DFT results

Q: What does r²SCAN give for Ga$_3$Al$_4$P$_6$N [R3m]?
A: The calculated direct band gap is 0.200 eV.

Q: What does r²SCAN give for NiSe (nickel monoselenide) [R3m]?
A: The N(E$_F$) is 0.37 per eV per atom.

Task: estimate the DFT-LDA result for the (010) face of In$_2$SnTeO$_8$ [Cmmm] (7.0 Å thin film).
Answer: CBM depth below vacuum 6.48 eV

Task: estimate the SevenNet-0+D3(BJ) (machine-learned potential) result for CsAg$_2$Cl$_3$ [Immm].
Answer: average volume per atom 27.9 Å^3/atom

Q: What does r2SCAN+SOC give for VCoNi$_2$ [I$\bar{4}$m2]?
A: The spin magnetisation is 0.19 T.

Task: estimate the r²SCAN result for BaIrIn$_4$ [Pmma].
Answer: root-mean-square displacement of Ba along one axis at 298 K 0.106 Å, root-mean-square displacement of Ir along one axis at 298 K 0.083 Å and root-mean-square displacement of In along one axis at 298 K 0.103 Å

Q: What does r²SCAN give for IrAsSe [P2$_1$3]?
A: The average Bader charge of Ir is -0.03 e, the average Bader charge of As is 0.28 e and the average Bader charge of Se is -0.24 e.

Task: estimate the HSE result for Mo$_2$Ti$_3$Mn [R$\bar{3}$m] (remark: doubtful: the k-mesh, or the interpolation on it, may be too coarse).
Answer: DOS near E$_F$ (about ±0.2 eV) 0.606 states/eV per atom

Task: estimate the r²SCAN result for ordered Ba$_{0.5}$Sr$_{0.5}$Fe$_2$PAs [Amm2].
Answer: calculated band gap 0.00 eV

Task: estimate the GGA-PBEsol result for Pd$_3$S [Cmcm] (uniaxial strain ∥ [100]: +1.5%).
Answer: calculated band gap 0.00 eV

Q: What does r²SCAN give for TiVMo$_4$ [P4/mmm]?
A: The ratio of absorption cross-section to particle volume for a small sphere suspended in water at wavelengths of 400 to 700 nm is 10 μm²/μm³ and the ratio of absorption cross-section to particle volume for a small sphere suspended in water at wavelengths of 700 to 1350 nm is 3.5 μm²/μm³.

Task: estimate the r2SCAN+U result for Li$_2$NpMo$_2$O$_{10}$ [P$\bar{1}$].
Answer: site-resolved magnetic moment (Np) 0.81 Bohr magnetons

Q: What does r²SCAN give for Zr$_2$IrAl$_3$ [P6$_3$/mmc]?
A: The Re(ε) at 633 nm is 1.1 and the ε″(633 nm) is 20.

Task: estimate the r²SCAN result for Ta$_2$NiRh [I4/mmm].
Answer: formation energy -0.32 eV per atom

Q: What does DD-r2SCANH give for (H$_3$O)$_2$KV$_3$(HF)$_6$F$_{18}$ [R$\bar{3}$]?
A: The calculated band gap is 9.48 eV.

Task: estimate the r²SCAN result for Zr3NiAu2Zn3 [P-62m] (remark: metallic, and in good metals electrons carry most of the heat).
Answer: bulk modulus divided by modulus of rigidity 3.50, longitudinal speed of sound 4.42 km s⁻¹, transverse sound velocity 2.01 km s⁻¹, average acoustic velocity 2.26 km s⁻¹, T$_{Debye}$ 260 K and minimum lattice thermal conductivity κ$_{min}$ 0.70 W/(m·K)